DFT results

Within r2SCAN, calcite-type strontium carbonate is found to have a conventional cell volume (hexagonal axes) of 432.3 Å³ and a number of atoms in the cell of 30.
ThClF3 in Pnma was studied in r2SCAN+rVV10, where its unit cell volume equals 324.6 Å³, its number of atoms in the cell equals 20 and its volume per atom equals 16.23 Å³.
Within r2SCAN+rVV10, Ca2Os2I in P6_3/mmc is found to have a unit cell volume of 263.2 Å³ and a number of atoms in the cell of 10.
KCaScS3 in P2_1/m was studied in r2SCAN+rVV10, where its unit cell volume (Z = 2) equals 276.2 Å³.